Computed values

crystal & space group & functional & cell parameter a [angstrom] & cell parameter along the b axis [angstrom] & length of lattice vector c [angstrom] \\
\hline
BaHfAs2O8 & C2/m & DFT (r2SCAN) & 8.595 & 5.570 & 7.956 \\